DFT results

Re<sub>7</sub>U<sub>4</sub>Si<sub>6</sub> in Im-3m | GGA-PBE | volume of the conventional unit cell 560.7 Å³ | number of atoms in the cell 34
SnCu<sub>2</sub>Au in I-4m2 | r2SCAN meta-GGA | volume of the conventional unit cell (8 atoms) 125.7 Å³
NiPd<sub>2</sub>Ta in I4/mmm | BEEF-vdW | volume of the conventional unit cell (Z = 2) 118.0 Å³
BaAg2CuF8 in I-4 | GGA-PBEsol | volume of the conventional unit cell 329.5 Å³ | number of formula units Z 2